Q: What does r2SCAN give for nitratine (sodium nitrate)?
A: The unit cell volume (hexagonal axes, Z = 6) is 361.1 Å³ and the volume per atom is 12.04 Å³.

Q: What does r2SCAN give for monoclinic In₃Ga₂AlP₆ (Cm)?
A: The unit cell volume is 549.5 Å³, the number of atoms in the cell is 24 and the volume per atom is 22.89 Å³.